| Compound | Space group | Functional | Average interband contribution to Im(ε) in the 800–2500 nm range |
|---|---|---|---|
| Au2SiTe4 | I-42m, No. 121 | r²SCAN+rVV10 | 18 |
| La3YSc3Se8 | R-3m | r²SCAN+rVV10 | 6.9 |
| Ca2Mn2Si2C | I4/mmm, No. 139 | r²SCAN+rVV10 | 32 |
| Zr3RuIr2Ga3 | P-62m | DFT-r2SCAN | 34 |
| CuAsS | R-3m, No. 166 | r²SCAN+rVV10 | 17 |
| Zr2NiSb2 | P6_3/mmc, No. 194 | DFT-r2SCAN | 34 |
| La2AuN | Pnma, No. 62 | r²SCAN+rVV10 | 27 |
| SrCaMg2Sn2 | P-3m1, No. 164 | DFT-r2SCAN | 5.3 |
| AgAu6Sn2 | C2/m, No. 12 | DFT-r2SCAN | 55 |
| Sc4GeAs2S | P2/m, No. 10 | DFT-r2SCAN | 17 |
| TiNb3Al4 | Pmn21 | DFT-r2SCAN | 38 |
| Sc6GeSb2Te3 | C2/m, No. 12 | DFT-r2SCAN | 6.0 |
| BaIrAgIn2 | P4/mmm, No. 123 | DFT-r2SCAN | 5.2 |
| Y4Mg | I4/mmm | DFT-r2SCAN | 27 |
| SrPt2Ge | Pnma, No. 62 | DFT-r2SCAN | 23 |
| Tb2B2C3 | Cmmm, No. 65 | DFT-r2SCAN | 20 |
| Y2GaAl | Fm-3m | DFT-r2SCAN | 22 |
| IrAuSb4 | P2_1/c, No. 14 | DFT-r2SCAN | 25 |
| SrAgGa3 | I-4m2, No. 119 | DFT-r2SCAN | 20 |
| Mg2AgAu9 | P4/mmm, No. 123 | DFT-r2SCAN | 22 |
| Hf2CoB2 | Cmmm, No. 65 | DFT-r2SCAN | 21 |
| TiNiPd3 | C2/m, No. 12 | DFT-r2SCAN | 46 |
| Ta3Mo2Ir | Cmmm, No. 65 | DFT-r2SCAN | 41 |
| Sr2ZnAl4Si3 | P-4m2, No. 115 | DFT-r2SCAN | 25 |